Computed values

Crystal; Space group; Method; Remark; Result
cubic TaC (100)/tetragonal Ba2ZrS4 (001) junction; -; r2SCAN+rVV10; -; "d_min (film–substrate) 2.81 Å; dipole-induced potential shift at the interface 0.20 eV"
tetragonal ScCr2Ga4; No. 139; HSE06; doubtful: it includes the strain energy of another functional's geometry; formation enthalpy -0.17 eV per atom
hexagonal Ti6Sn2As; No. 189; PBEsol; -; frequency of the lowest Γ-point optical mode (negative values denote imaginary frequencies) 103.2 cm^-1
K2Ag4Te3; C2/m; r2SCAN+rVV10; -; "mass density 5.84 g/cm3; formation energy ΔEcp relative to the most competing phases 6 meV/atom; cohesive energy 2.98 eV per atom"